| formula | symmetry | method | result |
|---|---|---|---|
| NaIn | Pm-3m, #221 | MACE-MPA-0 (machine-learned potential) | cell volume V 55.39 Å³; number of formula units Z 1 |
| Sr6CTeCl6 | P4/mmm, #123 | WC | cell volume V (Z = 1) 427.1 Å³ |
| Al3N2P | P3m1 | PBEsol | unit cell volume 79.09 Å³; number of formula units Z 1 |
| wolframite-type ScTaO4 | P2/c | SevenNet-0+D3(BJ) (machine-learned potential) | unit cell volume (12 atoms) 141.4 Å³ |
| SiC | Amm2, #38 | MACE-MPA-0 (machine-learned potential) | volume of the conventional unit cell 175.4 Å³; number of atoms in the cell 16; volume per atom 10.96 Å³ |
| MgHg2Zn3Se6 | P3m1 | optPBE-vdW | unit cell volume (Z = 1) 321.8 Å³ |
| Sn4Ir3O14 | Cmmm, #65 | r2SCAN | unit-cell volume (84 atoms) 961.0 Å³ |
| C16H16O5 | C2, #5 | r2SCAN+rVV10 | conventional cell volume (Z = 4) 1240 Å³; volume per atom 8.380 Å³ |
| W4CuGa | I422, #97 | HSE06 | unit cell volume (12 atoms) 177.5 Å³; volume per atom 14.79 Å³ |
| CdAl4As4S | R3m, #160 | HSE06 | unit cell volume (hexagonal axes, Z = 3) 700.8 Å³; volume per atom 23.36 Å³ |
| alpha-AgSbS2 | C2/c | r2SCAN+rVV10 | cell volume V (32 atoms) 743.7 Å³ |
| ZrTi3Si2Ge2 | Pm, #6 | PBEsol | conventional cell volume (8 atoms) 126.5 Å³ |